CoLaSr [Cmcm] by MACE-MPA-0 (machine-learned potential) (remark: doubtful: it relaxed to a cell whose proportions differ from the given one's by over 8%) -> volume of the conventional unit cell 400.9 Å³, number of atoms in the cell 12
alpha′-InAg₃ [Pm-3m] by GGA-PBEsol -> volume of the unit cell (4 atoms) 70.95 Å³
AlWC₂ [P3m1] by LAK -> cell volume V 51.26 Å³, number of atoms in the cell 4
Re₃La₂O₉ [I23] by HSE -> cell volume 741.4 Å³, number of atoms in the cell 56
InAu₃Sr₄ [Pmm2] by r²SCAN -> unit cell volume (8 atoms) 247.4 Å³
LaGe2 [P6/mmm] by GGA-PBEsol -> volume of the unit cell (Z = 1) 69.64 Å³, volume per atom 23.21 Å³
Sn₃MgS₄ [R-3m] by vdW-DF2 -> conventional cell volume (hexagonal axes, 24 atoms) 610.5 Å³
orthorhombic tridymite (silica) [C222₁] by GGA-PBEsol -> unit cell volume 369.1 Å³, number of formula units Z 8, volume per atom 15.38 Å³
AlLi₂Ca [P6₃/mmc] by PET-OMAD-S (machine-learned potential) -> unit cell volume (Z = 2) 176.6 Å³, volume per atom 22.07 Å³
GeSi2N4 [P21/m] by PET-OMat-S (machine-learned potential) -> volume of the unit cell (Z = 2) 158.0 Å³
SbTeO [I4/mmm] by LAK -> unit cell volume (12 atoms) 278.9 Å³, volume per atom 23.24 Å³
Hf₃ScO [Pm-3m] by r²SCAN -> cell volume (5 atoms) 91.80 Å³